* Y4Pd3Ga (Pmm2): DFT (r2SCAN) net moment 0.00 μB/formula unit
* NaBaBO3 (C2/m): r2SCAN+rVV10 total magnetic moment 0.00 μB/formula unit
* Lu3NiAl5 (P-62m): DFT (r2SCAN) total spin moment 0.00 μB per formula unit
* Ge2Ta2O9 (R-3c): DFT (r2SCAN) magnetic moment 0.00 μB per formula unit
* K5As4 (P1): r2SCAN+rVV10 net moment per formula unit 0.00 μB
* Li2Al2VO5 (R3m): r2SCAN+U net magnetic moment 0.00 μB/formula unit
* BiMgVO5 (P21/c): DFT (r2SCAN) total spin moment 0.00 μB/formula unit
* InO (P63/mmc): DFT (r2SCAN) total magnetic moment 0.00 μB per formula unit
* HgCo2S4 (Fd-3m): DFT (PBE) magnetic moment 0.00 μB per formula unit
* Ag2Co8Ni (C2/m): hybrid DFT (HSE06) (remark: another spin order may be lower) magnetic moment 16.45 μB/formula unit
* Cr2NiAu (P4/mmm): PBEsol+SOC net magnetic moment 0.00 μB per formula unit
* PbS (P63/m): DFT (PBE) net magnetic moment 0.00 μB per formula unit
* Na4CoSn2 (C2/m): DFT (PBE) M_tot per f.u. 0.00 μ_B
* LiFePO4 (Pnma): PBE+U total spin moment 0.00 μB per formula unit
* MoGaGe2 (P42/mnm): DFT (r2SCAN) net magnetic moment 0.00 μB per formula unit
* LiCo5Al6 (Cmmm): DFT (r2SCAN) (remark: the magnetic order is undecided) magnetic moment 0.74 μB/formula unit